Calculated properties

CaSc₂Te₃ (P-3m1) by HSE06 => cell volume 163.2 Å³, number of formula units Z 1
Sn₃Ge₂Si₃ (Cm) by r²SCAN+rVV10 => cell volume 412.2 Å³, number of formula units Z 2
Ti₂VMo₂ (R-3m) by HISS => cell volume (hexagonal axes) 228.9 Å³, number of formula units Z 3, volume per atom 15.26 Å³
Ta₃Ru₂CN₄ (P3m1) by HSE12s => cell volume 106.7 Å³, number of formula units Z 1
ordered Sn₀.₂₅Si₀.₂₅Ge₀.₅ (P-4m2) by PBE => cell volume 102.6 Å³, number of atoms in the cell 4, volume per atom 25.66 Å³
KNb₈O₁₄ (Pbam) by r2SCAN => cell volume 568.1 Å³, number of formula units Z 2
ordered Cd₀.₆₂₅Hg₀.₃₇₅S₀.₅Se₀.₅ (R3m) by r2SCAN => cell volume (hexagonal axes) 1316 Å³, number of atoms in the cell 48
IrCoSi2 (Pmc21) by PBE => cell volume 103.2 Å³, number of atoms in the cell 8, volume per atom 12.90 Å³
GeSi2N4 (P21/m) by PBEsol => cell volume 155.2 Å³, number of atoms in the cell 14
V₄CrNi₃ (P4/mmm) by PBEsol => cell volume 94.30 Å³, number of atoms in the cell 8
δ-WO₃ by r2SCAN => cell volume (Z = 8) 428.2 Å³, volume per atom 13.38 Å³
CuOsCa2O6 (Fm-3m) by PBE => cell volume 486.9 Å³, number of formula units Z 4